At the r2SCAN+U level, Cu3V4O12 (Im-3) shows a spontaneous magnetization of 0.063 T and a spin polarization at EF of -100 %.

According to DFT-r2SCAN, ZrSb (Cmcm) has a spontaneous magnetization of 0.029 T and a spin polarization at EF of -28 %.